Calculated properties

crystal & symmetry & system & functional & remark & result \\
\hline
monoclinic PdSe2O5 & C2/c & point defect Cl_O, Wyckoff site 8f, x = 0.13, y = 0.23, z = 0.13, chemical potentials fixed by the decomposition phases & r²SCAN+rVV10 with HSE06 band edges & - & formation energy with Fermi level at valence band top (charge +1) 0.49 eV; formation energy with Fermi level at valence band top (charge 0) 2.25 eV; formation energy with Fermi level at valence band top (charge -1) 4.53 eV \\
monoclinic Al2InP3 & Cc & point defect Mg_Al, 4a site (0.0, 0.25, 0.5), most favorable growth conditions for the defect & r²SCAN with HSE06 band edges & - & formation energy with Fermi level at valence band top (charge 0) 1.65 eV; formation energy with Fermi level at valence band top (charge -1) 1.72 eV \\
Sr4RhTaO8 & Cmmm & La on Sr's site, site 4i at 0 0.35 0, in the growth that favours it most & r²SCAN with HSE06 band edges & - & formation energy with Fermi level at valence band top (charge +1) -1.08 eV; formation energy with Fermi level at valence band top (charge 0) 1.89 eV; formation energy with Fermi level at valence band top (charge -1) 4.90 eV \\
tetragonal Ti2Nd2O5S2 & I4/mmm & point defect F_O, Wyckoff position 8g (0, 0.5, 0.1), chemical potential limit giving the lowest defect formation energy & r²SCAN with HSE06 band edges & further charges may be stable & formation energy with Fermi level at valence band top (charge +1) -1.38 eV \\
trigonal Te & P3121 & point defect Se_Te, at the defect's most favorable μ limit & r²SCAN+rVV10 with HSE06 band edges & - & formation energy with Fermi level at valence band top (charge 0) 0.04 eV; formation energy with Fermi level at valence band top (charge -1) 1.02 eV \\
orthorhombic Th2S5 & Pbcn & point defect Cl_S, Wyckoff position 4c at (0, 0.75, 0.25), growth conditions giving the defect its lowest formation energy & r²SCAN with HSE06 band edges & further charges may be stable & formation energy with Fermi level at valence band top (charge +1) -0.58 eV; formation energy with Fermi level at valence band top (charge -1) 3.82 eV; formation energy with Fermi level at valence band top (charge -2) 6.14 eV; formation energy with Fermi level at valence band top (charge -3) 8.30 eV \\
tetragonal Ga2CaSe4 & I422 & point defect Ga_i, at the defect's most favorable μ limit & r²SCAN+rVV10 with HSE06 band edges & - & formation energy with Fermi level at valence band top (charge +3) -0.64 eV; formation energy with Fermi level at valence band top (charge +2) -0.54 eV; formation energy with Fermi level at valence band top (charge +1) -0.37 eV; formation energy with Fermi level at valence band top (charge 0) 2.23 eV \\
tetragonal Pt2BaS3 & P41212 & point defect La_Ba, at the defect's most favorable μ limit & r²SCAN with HSE06 band edges & - & formation energy with Fermi level at valence band top (charge +1) 0.05 eV; formation energy with Fermi level at valence band top (charge 0) 2.07 eV \\
monoclinic ordered HgGeAs0.5P1.5 & C2 & point defect V_As, at the defect's most favorable μ limit & r²SCAN with HSE06 band edges & - & formation energy with Fermi level at valence band top (charge +3) 1.94 eV; formation energy with Fermi level at valence band top (charge 0) 1.63 eV; formation energy with Fermi level at valence band top (charge -1) 1.64 eV \\
monoclinic Al2Ca3As4 & C2/c & point defect Li_Ca, 8f site at (0.12, 0.37, 0.98), most favorable growth conditions for the defect & r²SCAN with HSE06 band edges & - & formation energy with Fermi level at valence band top (charge 0) 0.68 eV; formation energy with Fermi level at valence band top (charge -1) 0.69 eV \\
wurtz-stannite CdAg2GeS4 & - & point defect V_Cd, at the defect's most favorable μ limit & r²SCAN with HSE06 band edges & - & formation energy with Fermi level at valence band top (charge 0) 1.51 eV; formation energy with Fermi level at valence band top (charge -2) 2.77 eV \\
CuGePS & R3m & Al on Ge's site, in the growth that favours it most & r²SCAN with HSE06 band edges & - & formation energy with Fermi level at valence band top (charge 0) 0.99 eV; formation energy with Fermi level at valence band top (charge -1) 1.03 eV \\
hawleyite (CdS) & - & point defect V_Cd, at the defect's most favorable μ limit & r²SCAN with HSE06 band edges & further charges may be stable & formation energy with Fermi level at valence band top (charge +4) 0.99 eV; formation energy with Fermi level at valence band top (charge +3) 1.21 eV; formation energy with Fermi level at valence band top (charge +2) 1.25 eV; formation energy with Fermi level at valence band top (charge 0) 2.69 eV; formation energy with Fermi level at valence band top (charge -1) 3.36 eV; formation energy with Fermi level at valence band top (charge -2) 4.52 eV \\
AlGeP & P3m1 & N on P's site, site 1b at 1/3 2/3 0.08, in the growth that favours it most & r²SCAN with HSE06 band edges & - & formation energy with Fermi level at valence band top (charge 0) 2.05 eV \\
CaCuP & P63/mmc & interstitial H, in the growth that favours it most & r²SCAN with HSE06 band edges & - & formation energy with Fermi level at valence band top (charge 0) 0.92 eV; formation energy with Fermi level at valence band top (charge -1) 0.93 eV \\
orthorhombic RuAsP & Pmn21 & point defect Se_P, at the defect's most favorable μ limit & r²SCAN with HSE06 band edges & further charges may be stable & formation energy with Fermi level at valence band top (charge +1) -0.26 eV \\
hexagonal Ga2CuAgO4 & P-6m2 & point defect Cu_Ag, at the defect's most favorable μ limit & r²SCAN with HSE06 band edges & - & formation energy with Fermi level at valence band top (charge 0) -0.07 eV \\
monoclinic Al4GeO8 & C2/m & point defect V_Ge, at the defect's most favorable μ limit & r²SCAN with HSE06 band edges & further charges may be stable & formation energy with Fermi level at valence band top (charge +2) 6.63 eV; formation energy with Fermi level at valence band top (charge +1) 7.09 eV; formation energy with Fermi level at valence band top (charge 0) 9.07 eV; formation energy with Fermi level at valence band top (charge -1) 10.87 eV; formation energy with Fermi level at valence band top (charge -2) 13.15 eV; formation energy with Fermi level at valence band top (charge -3) 15.83 eV \\
3R-MoTe2 & - & point defect H_i, at the defect's most favorable μ limit & r²SCAN+rVV10 with HSE06 band edges & further charges may be stable & formation energy with Fermi level at valence band top (charge +1) 0.45 eV; formation energy with Fermi level at valence band top (charge 0) 1.66 eV; formation energy with Fermi level at valence band top (charge -3) 5.82 eV \\
orthorhombic RbMoO6I & Pna21 & point defect Sr_Rb, assuming phase equilibrium with the bulk decomposition products & r²SCAN with HSE06 band edges & further charges may be stable & formation energy with Fermi level at valence band top (charge +1) -0.62 eV; formation energy with Fermi level at valence band top (charge 0) 2.16 eV \\
rhombohedral PtZnSr3O6 & R-3c & point defect Co_Zn, at the defect's most favorable μ limit & r²SCAN with HSE06 band edges & - & formation energy with Fermi level at valence band top (charge +2) -0.89 eV; formation energy with Fermi level at valence band top (charge +1) -0.72 eV; formation energy with Fermi level at valence band top (charge -1) 3.69 eV \\
tetragonal In2Ba4Te2Se5 & P4/mbm & point defect V_Se, 2a site (0, 0, 0), most favorable growth conditions for the defect & r²SCAN+rVV10 with HSE06 band edges & - & formation energy with Fermi level at valence band top (charge +2) -1.60 eV; formation energy with Fermi level at valence band top (charge 0) 2.26 eV \\
orthorhombic CdGeAsP & I212121 & point defect H_i, at the defect's most favorable μ limit & r²SCAN with HSE06 band edges & - & formation energy with Fermi level at valence band top (charge +1) 0.69 eV; formation energy with Fermi level at valence band top (charge 0) 1.73 eV; formation energy with Fermi level at valence band top (charge -1) 2.86 eV \\
sapphire (Al2O3) & - & point defect N_i, at the defect's most favorable μ limit & r²SCAN with HSE06 band edges & further charges may be stable & formation energy with Fermi level at valence band top (charge +2) 3.96 eV; formation energy with Fermi level at valence band top (charge +1) 6.18 eV; formation energy with Fermi level at valence band top (charge 0) 8.24 eV; formation energy with Fermi level at valence band top (charge -1) 12.20 eV; formation energy with Fermi level at valence band top (charge -2) 18.80 eV \\
Na2HfSi2O7 & P-1 & O vacancy, site 2i at 0.32 0.78 0.04, in the growth that favours it most & r²SCAN with HSE06 band edges & - & formation energy with Fermi level at valence band top (charge +2) -5.52 eV; formation energy with Fermi level at valence band top (charge +1) -1.67 eV; formation energy with Fermi level at valence band top (charge 0) 1.33 eV; formation energy with Fermi level at valence band top (charge -1) 7.45 eV \\
cubic ordered In0.875Al0.125P & F-43m & point defect Fe_In, 4a site (0, 0, 0), most favorable growth conditions for the defect & r²SCAN+rVV10 with HSE06 band edges & - & formation energy with Fermi level at valence band top (charge +2) 1.75 eV; formation energy with Fermi level at valence band top (charge +1) 1.51 eV; formation energy with Fermi level at valence band top (charge 0) 1.46 eV; formation energy with Fermi level at valence band top (charge -1) 2.52 eV; formation energy with Fermi level at valence band top (charge -2) 4.45 eV \\
monoclinic Cd2K3SbO6 & C2/m & point defect Dy_Cd, at the defect's most favorable μ limit & r²SCAN with HSE06 band edges & - & formation energy with Fermi level at valence band top (charge +1) -2.12 eV; formation energy with Fermi level at valence band top (charge 0) 1.16 eV \\
hexagonal LaCO3F & P-62m & point defect V_O, Wyckoff position 3g (0.42, 0, 0.5), chemical potential limit giving the lowest defect formation energy & r²SCAN with HSE06 band edges & The perfect crystal gains by a distortion that a defect or a carrier set off in another calculation, so it is probably unstable at 0 K, and these numbers are for the undistorted form & formation energy with Fermi level at valence band top (charge +2) -3.40 eV; formation energy with Fermi level at valence band top (charge +1) -0.82 eV; formation energy with Fermi level at valence band top (charge 0) 1.96 eV; formation energy with Fermi level at valence band top (charge -1) 7.54 eV; formation energy with Fermi level at valence band top (charge -2) 13.38 eV \\
burpalite (ZrCaNa2Si2O7F2) & - & point defect V_Si, at (0.35, 0.62, 0.83), Wyckoff 4e, for the growth condition that minimizes the defect's E_f & r²SCAN with HSE06 band edges & further charges may be stable & formation energy with Fermi level at valence band top (charge -2) 11.82 eV; formation energy with Fermi level at valence band top (charge -3) 15.53 eV; formation energy with Fermi level at valence band top (charge -4) 18.83 eV \\
monoclinic Zn3TeSe2 & Cc & point defect V_Se, 4a site (0.39, 0.42, 0.13), most favorable growth conditions for the defect & r²SCAN+rVV10 with HSE06 band edges & further charges may be stable & formation energy with Fermi level at valence band top (charge +2) 0.32 eV; formation energy with Fermi level at valence band top (charge +1) 1.68 eV; formation energy with Fermi level at valence band top (charge 0) 2.19 eV \\
rhombohedral Al2BaSb2O7 & R32 & point defect V_O, 18f site at (-0.0, 0.59, 0.07), most favorable growth conditions for the defect & r²SCAN with HSE06 band edges & - & formation energy with Fermi level at valence band top (charge +1) 0.65 eV; formation energy with Fermi level at valence band top (charge 0) 2.44 eV; formation energy with Fermi level at valence band top (charge -1) 6.61 eV; formation energy with Fermi level at valence band top (charge -2) 11.11 eV \\
Bi2Ge2Se5 & P-3m1 & Bi vacancy, in the growth that favours it most & r²SCAN+rVV10 with HSE06 band edges & By its imaginary polar vibration the perfect crystal would distort at 0 K, and these numbers are for the undistorted form & formation energy with Fermi level at valence band top (charge +1) 1.25 eV; formation energy with Fermi level at valence band top (charge 0) 1.11 eV; formation energy with Fermi level at valence band top (charge -1) 1.11 eV; formation energy with Fermi level at valence band top (charge -2) 1.11 eV; formation energy with Fermi level at valence band top (charge -3) 1.12 eV \\